Simulation summary

ZrHf5O3 (space group #157) by vdW-DF (remark: without LO-TO splitting) => highest optical phonon frequency at Γ 378 cm⁻¹